Simulation summary

Calculations on Ta5Nb2W (space group Pbam) with DFT-r2SCAN yield an energy above hull of 64 meV/atom, a cohesive energy of 7.55 eV/atom, a states at Fermi level of 0.97 per eV per atom, an unenhanced Sommerfeld coefficient of 18.40 mJ/(mol K²), a density of 14.82 g/cm³ and a formation energy with spin-orbit coupling of 0.028 eV/atom.
With DFT-r2SCAN, we obtain for BaRhZn₃ (space group Imma, no. 74) an energy above hull of 0.0 meV/atom, a cohesive energy of 2.78 eV/atom, a states at Fermi level of 0.41 per eV per atom, an unenhanced Sommerfeld coefficient of 4.80 mJ/(mol K²) and a density of 6.49 g/cm³.
With DFT-r2SCAN, we obtain for ScW₃B₄ (space group Pmm2, no. 25) an energy above hull of 66 meV/atom, a cohesive energy of 7.10 eV/atom, a states at Fermi level of 0.21 per eV per atom, an unenhanced Sommerfeld coefficient of 4.00 mJ/(mol K²), a density of 12.33 g/cm³ and a formation energy with spin-orbit coupling of -0.496 eV/atom.
Calculations on YScZnGa (space group F-43m) with DFT-r2SCAN yield an energy above hull of 55 meV/atom, a cohesive energy of 3.65 eV/atom, a states at Fermi level of 0.64 per eV per atom, an unenhanced Sommerfeld coefficient of 6.00 mJ/(mol K²) and a density of 5.43 g/cm³.
Calculations on Y2Pt4Ga3Sn (space group P-4m2) with DFT-r2SCAN yield an energy above hull of 31 meV/atom, a cohesive energy of 5.27 eV/atom, a states at Fermi level of 0.34 per eV per atom, an unenhanced Sommerfeld coefficient of 8.0 mJ/(mol K²), a density of 11.27 g/cm³ and a formation energy with spin-orbit coupling of -0.981 eV/atom.
Calculations on CoPt₅ (space group P4/mmm, no. 123) with DFT-r2SCAN yield an energy above hull of 34 meV/atom, a cohesive energy of 5.59 eV/atom, a states at Fermi level of 1.07 per eV per atom, an unenhanced Sommerfeld coefficient of 15.18 mJ/(mol K²), a density of 19.51 g/cm³ and a formation energy with spin-orbit coupling of -0.057 eV/atom.
With DFT-r2SCAN, we obtain for Ca3Pd4Al2 (space group C2/m) an energy above hull of 36 meV/atom, a cohesive energy of 4.10 eV/atom, a states at Fermi level of 0.45 per eV per atom, an unenhanced Sommerfeld coefficient of 9.54 mJ/(mol K²) and a density of 5.21 g/cm³.
Calculations on Zr₆AgO (space group P1̄, no. 2) with DFT-r2SCAN yield an energy above hull of 109 meV/atom, a cohesive energy of 5.67 eV/atom, a states at Fermi level of 0.85 per eV per atom, an unenhanced Sommerfeld coefficient of 16.00 mJ/(mol K²) and a density of 6.98 g/cm³.
Calculations on CrFeSi (space group Cmmm, no. 65) with DFT-r2SCAN yield an energy above hull of 106 meV/atom, a cohesive energy of 4.39 eV/atom, a states at Fermi level of 0.48 per eV per atom, an unenhanced Sommerfeld coefficient of 3.42 mJ/(mol K²) and a density of 6.83 g/cm³.
Calculations on Ag₅F₆ (space group C2/m, no. 12) with DFT-r2SCAN yield an energy above hull of 35 meV/atom, a cohesive energy of 2.96 eV/atom, a states at Fermi level of 0.31 per eV per atom, an unenhanced Sommerfeld coefficient of 8.0 mJ/(mol K²) and a density of 6.53 g/cm³.
Calculations on La₂TcPt₃Si₄ (space group P4̄m2, no. 115) with DFT-r2SCAN yield an energy above hull of 0.0 meV/atom, a cohesive energy of 6.10 eV/atom, a states at Fermi level of 0.33 per eV per atom, an unenhanced Sommerfeld coefficient of 7.8 mJ/(mol K²), a density of 9.82 g/cm³ and a formation energy with spin-orbit coupling of -1.109 eV/atom.
Calculations on CaPd2Al2 (space group I4/mmm) with DFT-r2SCAN yield an energy above hull of 53 meV/atom, a cohesive energy of 4.27 eV/atom, a states at Fermi level of 0.42 per eV per atom, an unenhanced Sommerfeld coefficient of 4.90 mJ/(mol K²) and a density of 5.38 g/cm³.
With DFT-r2SCAN, we obtain for Ba8Ag2As (space group Cm) an energy above hull of 69 meV/atom, a cohesive energy of 2.60 eV/atom, a states at Fermi level of 0.69 per eV per atom, an unenhanced Sommerfeld coefficient of 17.8 mJ/(mol K²) and a density of 4.25 g/cm³.
With r2SCAN+rVV10, we obtain for Y₄NiTe₂Se (space group P2/m, no. 10) an energy above hull of 47 meV/atom, a cohesive energy of 5.14 eV/atom, a states at Fermi level of 0.51 per eV per atom, an unenhanced Sommerfeld coefficient of 9.60 mJ/(mol K²), a density of 5.95 g/cm³ and a formation energy with spin-orbit coupling of -1.383 eV/atom.
Calculations on Y₆NiSb₂ (space group P6̄2m, no. 189) with r2SCAN+rVV10 yield an energy above hull of 9 meV/atom, a cohesive energy of 4.81 eV/atom, a states at Fermi level of 0.57 per eV per atom, an unenhanced Sommerfeld coefficient of 11.97 mJ/(mol K²), a density of 5.76 g/cm³ and a formation energy with spin-orbit coupling of -0.752 eV/atom.
Calculations on Sc₃IrIn₂Al₃ (space group P6̄2m, no. 189) with DFT-r2SCAN yield an energy above hull of 31 meV/atom, a cohesive energy of 4.57 eV/atom, a states at Fermi level of 0.30 per eV per atom, an unenhanced Sommerfeld coefficient of 6.39 mJ/(mol K²), a density of 6.04 g/cm³ and a formation energy with spin-orbit coupling of -0.711 eV/atom.
With DFT-r2SCAN, we obtain for CaAg₂Ga₄ (space group C2/m, no. 12) an energy above hull of 112 meV/atom, a cohesive energy of 2.93 eV/atom, a states at Fermi level of 0.35 per eV per atom, an unenhanced Sommerfeld coefficient of 5.81 mJ/(mol K²) and a density of 6.62 g/cm³.
With DFT-r2SCAN, we obtain for CaNiSn (space group Pnma, no. 62) an energy above hull of 4 meV/atom, a cohesive energy of 3.83 eV/atom, a states at Fermi level of 0.54 per eV per atom, an unenhanced Sommerfeld coefficient of 3.84 mJ/(mol K²), a density of 5.79 g/cm³ and a formation energy with spin-orbit coupling of -0.498 eV/atom.
Calculations on K₄NaMg₃F₁₂ (space group Im3̄m, no. 229) with DFT-r2SCAN yield an energy above hull of 40 meV/atom, a cohesive energy of 4.25 eV/atom, a states at Fermi level of 0.54 per eV per atom, an unenhanced Sommerfeld coefficient of 25.2 mJ/(mol K²) and a density of 2.97 g/cm³.
Calculations on YPt₂Zn (space group R3̄m, no. 166) with DFT-r2SCAN yield an energy above hull of 79 meV/atom, a cohesive energy of 5.21 eV/atom, a states at Fermi level of 0.34 per eV per atom, an unenhanced Sommerfeld coefficient of 3.16 mJ/(mol K²), a density of 11.98 g/cm³ and a formation energy with spin-orbit coupling of -0.935 eV/atom.
Calculations on Ca₃Ag₂Ga₉ (space group Immm, no. 71) with DFT-r2SCAN yield an energy above hull of 1 meV/atom, a cohesive energy of 3.11 eV/atom, a states at Fermi level of 0.17 per eV per atom, an unenhanced Sommerfeld coefficient of 5.6 mJ/(mol K²) and a density of 5.94 g/cm³.
With DFT-r2SCAN, we obtain for MgPtAu (space group Cm, no. 8) an energy above hull of 35 meV/atom, a cohesive energy of 4.22 eV/atom, a states at Fermi level of 0.23 per eV per atom, an unenhanced Sommerfeld coefficient of 1.62 mJ/(mol K²), a density of 14.22 g/cm³ and a formation energy with spin-orbit coupling of -0.602 eV/atom.
With r2SCAN+rVV10, we obtain for La₅PTe₄ (space group I4/mmm, no. 139) an energy above hull of 36 meV/atom, a cohesive energy of 5.31 eV/atom, a states at Fermi level of 0.54 per eV per atom, an unenhanced Sommerfeld coefficient of 12.7 mJ/(mol K²), a density of 6.32 g/cm³ and a formation energy with spin-orbit coupling of -1.834 eV/atom.
With DFT-r2SCAN, we obtain for Ca₃Au₈Sn₃ (space group C2/m, no. 12) an energy above hull of 13 meV/atom, a cohesive energy of 3.66 eV/atom, a states at Fermi level of 0.37 per eV per atom, an unenhanced Sommerfeld coefficient of 12.2 mJ/(mol K²), a density of 11.01 g/cm³ and a formation energy with spin-orbit coupling of -0.560 eV/atom.
With r2SCAN+rVV10, we obtain for Td-tantalum iridium telluride (TaIrTe4) an energy above hull of 0.0 meV/atom, a cohesive energy of 4.74 eV/atom, a states at Fermi level of 0.15 per eV per atom, an unenhanced Sommerfeld coefficient of 2.16 mJ/(mol K²), a density of 9.15 g/cm³ and a formation energy with spin-orbit coupling of -0.408 eV/atom.
With DFT-r2SCAN, we obtain for Y5In2Si2 (space group Cmce) an energy above hull of 58 meV/atom, a cohesive energy of 4.55 eV/atom, a states at Fermi level of 0.81 per eV per atom, an unenhanced Sommerfeld coefficient of 17.19 mJ/(mol K²) and a density of 5.22 g/cm³.
With DFT-r2SCAN, we obtain for YZn₃Ga₂ (space group C2/m, no. 12) an energy above hull of 60 meV/atom, a cohesive energy of 2.75 eV/atom, a states at Fermi level of 0.20 per eV per atom, an unenhanced Sommerfeld coefficient of 2.82 mJ/(mol K²) and a density of 6.68 g/cm³.
Calculations on La₂AgSi (space group P2₁/m, no. 11) with DFT-r2SCAN yield an energy above hull of 53 meV/atom, a cohesive energy of 4.36 eV/atom, a states at Fermi level of 0.60 per eV per atom, an unenhanced Sommerfeld coefficient of 5.68 mJ/(mol K²) and a density of 6.17 g/cm³.
Calculations on Mg₃NiIr₂ (space group Cmmm, no. 65) with DFT-r2SCAN yield an energy above hull of 81 meV/atom, a cohesive energy of 4.27 eV/atom, a states at Fermi level of 0.37 per eV per atom, an unenhanced Sommerfeld coefficient of 5.22 mJ/(mol K²), a density of 9.86 g/cm³ and a formation energy with spin-orbit coupling of -0.243 eV/atom.
With DFT-r2SCAN, we obtain for Cs₂YCd₃F₁₂ (space group R3̄m, no. 166) an energy above hull of 76 meV/atom, a cohesive energy of 3.93 eV/atom, a states at Fermi level of 0.26 per eV per atom, an unenhanced Sommerfeld coefficient of 11.0 mJ/(mol K²) and a density of 4.21 g/cm³.
Calculations on Ru₃AlGe₂ (space group P4/mmm, no. 123) with DFT-r2SCAN yield an energy above hull of 11 meV/atom, a cohesive energy of 5.46 eV/atom, a states at Fermi level of 0.26 per eV per atom, an unenhanced Sommerfeld coefficient of 3.66 mJ/(mol K²) and a density of 9.79 g/cm³.
Calculations on Mg5Au3In (space group P63/mcm) with DFT-r2SCAN yield an energy above hull of 45 meV/atom, a cohesive energy of 2.81 eV/atom, a states at Fermi level of 0.24 per eV per atom, an unenhanced Sommerfeld coefficient of 5.04 mJ/(mol K²), a density of 8.05 g/cm³ and a formation energy with spin-orbit coupling of -0.462 eV/atom.